DFT (r2SCAN) run on Ba2Cu3 [R-3m] finished: ρph(300 K) along c = 35.24 μΩ·cm, electron-phonon coupling constant λ = 0.355, mean free path of electrons at 300 K = 6.303 nm